At the optPBE-vdW level, TiNi2Pt2 [C2/m, monoclinic] shows an average volume per atom of 14 Å^3/atom. According to PBEsol, Cu2ZnGeTe4 [I-42m] has an average volume per atom of 27 Å^3/atom. At the r2SCAN level, Hf2NbVGe2 [Immm, orthorhombic] shows an average volume per atom of 17 Å^3/atom. At the r2SCAN+U level, Cu2PdF6 [C2/c, monoclinic] shows an average volume per atom of 14 Å^3/atom.